Calculated properties

Within DFT (r2SCAN), Cd2ZnHg5S2Te6 (Cm, No. 8) is found to have a volume of the unit cell of 1020 Å³ and a number of formula units Z of 2.

Sc7Pd3H8 (P4/mmm, No. 123) was studied in DFT (r2SCAN), where its volume of the unit cell equals 214.7 Å³, its number of formula units Z equals 1 and its volume per atom equals 11.93 Å³.

CaIr2Si2 (I4/mmm, No. 139) was studied in DFT-PBE, where its conventional cell volume (10 atoms) equals 169.3 Å³ and its volume per atom equals 16.93 Å³.

Within revPBE+D3, α-FeP4 (P21/c) is found to have a cell volume of 411.3 Å³ and a number of formula units Z of 6.

Cu3TaTe4 (P-43m) was studied in DFT (r2SCAN), where its conventional cell volume equals 211.9 Å³ and its number of atoms in the cell equals 8.

Within hybrid DFT (HSE06), AgPdP (F-43m, No. 216) is found to have a volume of the unit cell (Z = 4) of 200.4 Å³.

Within PET-OMAD-S (machine-learned potential), Mg5In6Al (Immm, No. 71) is found to have a cell volume of 532.5 Å³ and a number of formula units Z of 2.

CsCl-type CoTi was studied in DFT-PBE, where its unit-cell volume (2 atoms) equals 26.58 Å³.

Er2Fe3Si5 (P4/mnc) was studied in DFT (r2SCAN), where its cell volume V (40 atoms) equals 572.4 Å³ and its volume per atom equals 14.31 Å³.

Ba2MgAl7 (C222, No. 21) was studied in r²SCAN+rVV10, where its cell volume (20 atoms) equals 482.2 Å³.

Within hybrid DFT (HSE06), Ga3SbP2 (Imm2, No. 44) is found to have a unit cell volume (Z = 2) of 275.0 Å³.

TaOsP (Pnma, No. 62) was studied in DFT-PBE, where its volume of the conventional unit cell (12 atoms) equals 172.9 Å³.

MoPdGe (P4/nmm, No. 129) was studied in DFT (r2SCAN), where its cell volume (Z = 2) equals 95.29 Å³.

Within DFT-PBEsol, La3FeSn (P4mm, No. 99) is found to have a conventional cell volume (Z = 1) of 137.6 Å³.

ZrNb2Cd (P42/mmc) was studied in DFT-PBEsol, where its unit cell volume equals 151.5 Å³ and its number of atoms in the cell equals 8.

Within vdW-DF-C09, 2H-TaS2 is found to have a unit cell volume (6 atoms) of 110.7 Å³.

Within vdW-DF-cx, Ba2ZnO3 (Immm) is found to have a volume of the unit cell (Z = 2) of 206.7 Å³.

SrAl3Ga (F222, No. 22) was studied in PBE+D3, where its volume of the unit cell equals 440.1 Å³ and its number of atoms in the cell equals 20.

Ti3W3Al2C4 (P3m1, No. 156) was studied in PET-MAD-S 1.6 (machine-learned potential), where its unit cell volume equals 147.4 Å³ and its number of formula units Z equals 1.

Within PET-OMAD-S (machine-learned potential), In5AlAsP5 (R3, No. 146) is found to have a unit cell volume (hexagonal axes, 36 atoms) of 897.9 Å³ and a volume per atom of 24.94 Å³.

Within rev-vdW-DF2, Sn3MoSe4Te4 (P3m1, No. 156) is found to have a volume of the conventional unit cell (Z = 1) of 322.3 Å³.

Within HISS+SOC, Pd7Cd (Fm-3m) is found to have a unit cell volume of 491.9 Å³ and a number of formula units Z of 4.

Rh2IrPt6B (R3m, No. 160) was studied in DFT (r2SCAN), where its unit cell volume (hexagonal axes) equals 421.5 Å³, its number of formula units Z equals 3 and its volume per atom equals 14.05 Å³.

BaLa2Ir (R3m) was studied in hybrid DFT (HSE06), where its unit cell volume (hexagonal axes, 12 atoms) equals 496.7 Å³ and its volume per atom equals 41.39 Å³.

CuHg2InS4 (I-4) was studied in DFT (r2SCAN), where its unit cell volume (Z = 2) equals 375.0 Å³.

Within DFT (r2SCAN), Fe3N (C2221, No. 20) is found to have a unit cell volume (16 atoms) of 167.5 Å³ and a volume per atom of 10.47 Å³.

Within DFT (r2SCAN), K2CuSi4O10 (P21/m, No. 11) is found to have a cell volume (Z = 4) of 960.8 Å³ and a volume per atom of 14.13 Å³.

Within DFT (r2SCAN), Ag is found to have a unit cell volume of 69.16 Å³ and a number of atoms in the cell of 4.

Al4BAs3Sb2 (R3m, No. 160) was studied in PET-OMat-S (machine-learned potential), where its cell volume (hexagonal axes, Z = 3) equals 727.6 Å³.

Au (Fm-3m) was studied in DFT-PBE, where its conventional cell volume equals 71.78 Å³, its number of atoms in the cell equals 4 and its volume per atom equals 17.94 Å³.

Within hybrid DFT (HSE06), Cu5AgSe (P4/mmm, No. 123) is found to have a unit cell volume (7 atoms) of 103.7 Å³.

AlNbO4 (C2/c, No. 15) was studied in DFT (LDA), where its unit cell volume (24 atoms) equals 220.2 Å³.